Computed values

We ran r²SCAN+rVV10 with HSE06 band edges on P-31m Ta2N(10-10) on Fd-3m C(110) (remark: this method failed a lab check: a barrier's change between two metals on one substrate) and found that its Schottky barrier height for electrons is 3.97 eV and its Schottky barrier height for holes is 1.34 eV.
We ran r²SCAN with HSE06 band edges on a ZrRh3 contact to GaSb (110) (remark: this method failed its lab check) and found that its Schottky barrier height for electrons is 0.42 eV and its Schottky barrier height for holes is 0.12 eV.
When a NbN (100) (Fm-3m) contact to InGaP2 (112) (P-4m2) [zincblende (110)] is calculated with r²SCAN+rVV10 with HSE06 band edges (remark: this method failed a lab check: a barrier's change between two metals on one substrate), the Schottky barrier height for electrons is 1.08 eV and the Schottky barrier height for holes is 0.70 eV.
We ran r²SCAN with HSE06 band edges on a NbH2 contact to BP (110) (remark: this method failed its lab check) and found that its Schottky barrier height for electrons is 1.26 eV and its Schottky barrier height for holes is 0.69 eV.
When a Zr2Ga contact to Ge (110) is calculated with r²SCAN with HSE06 band edges (remark: this method failed its lab check), the Schottky barrier height for electrons is 0.53 eV and the Schottky barrier height for holes is 0.12 eV.
When an Au (111) (Fm-3m) contact to SrS (100) (Fm-3m) is calculated with r²SCAN+rVV10 with HSE06 band edges (remark: this method failed a lab check: a barrier's change between two metals on one substrate), the Schottky barrier height for electrons is 1.39 eV and the Schottky barrier height for holes is 2.02 eV.
We ran r²SCAN with HSE06 band edges on a ZrSi2 contact to Si (001), with Se segregated at the interface (remark: this method failed its lab check) and found that its Schottky barrier height for electrons is 0.31 eV and its Schottky barrier height for holes is 0.80 eV.
When a LaMg (100) (Pm-3m) contact to Sr2NI (10-11) (R-3m) is calculated with r²SCAN+rVV10 with HSE06 band edges (remark: this method failed a lab check: a barrier's change between two metals on one substrate), the Schottky barrier height for electrons is 0.17 eV and the Schottky barrier height for holes is 2.63 eV.